compound	symmetry	method	result
monoclinic strontium iron tungsten oxide Sr3Fe2WO9	C2/m, no. 12	r²SCAN+U	hole effective mass along [010] 0.99 m₀; hole effective mass m_h* at 3° from [001] 1.2 m₀; hole mass 3° off the bc-plane normal 6.6 m₀
trigonal copper nickel aluminum fluoride CuNiAlF6	P-31c, no. 163	r²SCAN+U	in-plane (ab) hole effective mass 32 m₀; c-axis hole effective mass 20 m₀
C6H6BrCuNO4	P21/c	r²SCAN+rVV10	hole mass 13° off the a-axis 9.3 m₀; hole effective mass along [010] 15 m₀; effective mass of holes at 13° to the ab-plane normal 22 m₀
orthorhombic Rb2KGaBi2 intermetallic	Ibam, no. 72	r²SCAN+rVV10	hole effective mass along [010] 1.2 m₀; c-axis hole effective mass 1.3 m₀; m_h* along a 2.2 m₀
orthorhombic strontium lanthanum iron oxide Sr3LaFe2O8	Amm2, no. 38	r²SCAN+U	hole effective mass along [010] 2.3 m₀; m_h* along a 2.5 m₀; c-axis hole effective mass 13 m₀
orthorhombic cesium platinum antimonide Cs2PtSb2	Cmcm, no. 63	r²SCAN+rVV10	c-axis hole effective mass 1.0 m₀; m_h* along a 1.1 m₀; hole effective mass along [010] 6.9 m₀
Hf3Pd4Bi2Sb2	I-42m	r2SCAN	in-plane (ab) hole effective mass 0.35 m₀; c-axis hole effective mass 8.0 m₀
monoclinic Sm4N2S3	C2/m, no. 12	r2SCAN	effective mass of holes at 10° to the ab-plane normal 0.39 m₀; hole effective mass along [010] 1.3 m₀; hole mass 10° off the a-axis 4.2 m₀